Simulation summary

| crystal | space group | method | result |
|---|---|---|---|
| CaPbMnO4 | Aea2 | r2SCAN | largest atomic moment 2.43 μB; magnetisation 0.00 T; lead of parallel spins over the best other order -26 meV per magnetic atom |
| ScCoSn | P63mc | r2SCAN | largest atomic moment 1.51 μB; magnetisation 0.00 T; size of the spin polarisation at Fermi level 0.0 %; lead of parallel spins over the best other order -75 meV per magnetic atom |
| CoF4 | C2/c | r2SCAN+U | largest atomic moment 2.30 μB; magnetisation 0.00 T; lead of parallel spins over the best other order -3 meV per magnetic atom |
| MgFeF6 | P-1 | r2SCANh | largest atomic moment 3.23 μB; magnetisation 0.00 T; lead of parallel spins over the best other order -2 meV per magnetic atom |